Simulation summary

Q: What does MS-PBEl give for MgK2ZnF6 (Fm-3m)?
A: The cell volume is 549.2 Å³ and the number of formula units Z is 4.

Task: estimate the DFT-r2SCAN result for trigonal Hg2RaP2 (P-3m1, trigonal).
Answer: cell volume 135.0 Å³ and number of formula units Z 1

Task: estimate the r2SCAN+D3(BJ) result for BaPdGe (P213).
Answer: cell volume (12 atoms) 309.9 Å³

Q: What does SG4 give for ScInS2 (P-3m1)?
A: The cell volume is 86.76 Å³ and the number of formula units Z is 1.

Task: estimate the r2SCAN-L result for tetragonal ZnCaO2 (P-4m2, tetragonal).
Answer: cell volume (Z = 1) 52.45 Å³

Task: estimate the MS0 result for tetragonal CaSrTe4 (P4/nbm, tetragonal).
Answer: cell volume 403.6 Å³, number of formula units Z 2 and volume per atom 33.64 Å³

Q: What does DFT-r2SCAN give for monoclinic Na11Mn8P9O4 (P2, monoclinic)?
A: The cell volume (32 atoms) is 581.4 Å³.

Q: What does DFT-r2SCAN give for tetragonal SnTi2 (I4/mcm, tetragonal)?
A: The cell volume (12 atoms) is 234.0 Å³.

Task: estimate the DFT-PBE result for cubic NiW3 (Pm-3m, cubic).
Answer: cell volume (Z = 1) 59.54 Å³

Task: estimate the PET-OMat-S (machine-learned potential) result for monoclinic CrMoW2C4 (Cm, monoclinic).
Answer: cell volume (Z = 4) 320.5 Å³ and volume per atom 10.02 Å³

Q: What does DFT-r2SCAN give for rhombohedral W2Ti2C3 (R-3m, rhombohedral)?
A: The cell volume (hexagonal axes) is 231.8 Å³ and the number of atoms in the cell is 21.

Task: estimate the PET-MAD-S 1.6 (machine-learned potential) result for orthorhombic TaHfSi2 (Pmmm, orthorhombic).
Answer: cell volume 66.09 Å³ and number of atoms in the cell 4

Q: What does vdW-DF-C09 give for ScPdP (P-62m)?
A: The cell volume is 140.1 Å³ and the number of atoms in the cell is 9.

Q: What does DFT (LDA) give for monoclinic Al2Ag4Y3 (C2/m, monoclinic)?
A: The cell volume (Z = 2) is 365.6 Å³.

Q: What does vdW-DF-C09 give for rhombohedral In4Te2SeS (R3m, rhombohedral)?
A: The cell volume (hexagonal axes) is 754.5 Å³, the number of formula units Z is 3 and the volume per atom is 31.44 Å³.

Task: estimate the DFT (LDA) result for SnSi3 (R3m).
Answer: cell volume (hexagonal axes) 274.0 Å³, number of formula units Z 3 and volume per atom 22.83 Å³

Task: estimate the DFT (LDA) result for monoclinic LaSO3Cl (P2_1/m, monoclinic).
Answer: cell volume (Z = 2) 260.1 Å³

Task: estimate the DFT-PBEsol result for tetragonal Ru2TaZr (P4/mmm, tetragonal).
Answer: cell volume (4 atoms) 64.78 Å³

Q: What does PET-OMAD-S (machine-learned potential) give for InS (I4/mcm)?
A: The cell volume is 384.3 Å³ and the number of atoms in the cell is 16.

Q: What does r2SCAN+D4 give for orthorhombic RhY3 (Pnma, orthorhombic)?
A: The cell volume is 431.8 Å³ and the number of atoms in the cell is 16.

Q: What does PET-OMat-S (machine-learned potential) give for rhombohedral LuCsSeTe (R3m, rhombohedral)?
A: The cell volume (hexagonal axes) is 422.1 Å³ and the number of formula units Z is 3.

Task: estimate the DFT-PBEsol result for orthorhombic ZnHgMg2Te2Se2 (Pmm2, orthorhombic).
Answer: cell volume 231.2 Å³ and number of formula units Z 1

Q: What does DFT-r2SCAN give for NiCuBi2 (P-3m1)?
A: The cell volume (4 atoms) is 81.16 Å³.

Task: estimate the DFT-r2SCAN result for monoclinic NiAsF (P2_1, monoclinic).
Answer: cell volume (Z = 2) 86.16 Å³ and volume per atom 14.36 Å³